Computed values

Lu2S2Te (Immm)
functional: GGA-PBEsol
unit cell volume (Z = 2): 271.8 Å³
volume per atom: 27.18 Å³